At the HSE06 level, Li2Rb2TeSe (Imma) shows a mean nearest-neighbour (NN) distance of selenium for a coordination number of 4 of 2.664 Å.